Computed values

- VSbO4 in I41md, temperature: 300, grain: 50: Boltzmann equation in r2SCAN+U (remark: without scattering by spins) mean lattice thermal conductivity at 300 K by the Boltzmann equation in r2SCAN+U 33.14 W/(m K), lattice thermal conductivity in its worst direction at 300 K by the Boltzmann equation in r2SCAN+U 31.07 W/(m K), ratio of the best direction's lattice thermal conductivity to the worst's at 300 K by the Boltzmann equation in r2SCAN+U 1.20, mean lattice thermal conductivity in r2SCAN+U at 300 K in grains of 50 nm 12.2 W/(m K)
- Al2TiBr8 in C2/c: r2SCAN+U+rVV10 elastic constant (C11) 24.7 GPa, elastic constant (C12) 9.6 GPa, elastic constant (C13) 8.9 GPa, elastic constant (C22) 17.3 GPa, elastic constant (C23) 6.3 GPa, elastic constant (C33) 24.4 GPa
- Sc<sub>2</sub>MnGe<sub>2</sub> in No. 127: r²SCAN reflectance (450 nm) 42 %, reflectance (550 nm) 41 %, reflectance (633 nm) 42 %, reflectance (650 nm) 43 %
- Na<sub>2</sub>ZnBr<sub>4</sub> in No. 62: r2SCAN+rVV10 shear modulus 7.4 GPa, Young's modulus 19.6 GPa, Poisson ratio 0.32, density 3.56 g/cm³, hydrostatic bulk modulus 17.7 GPa, universal anisotropy index 0.33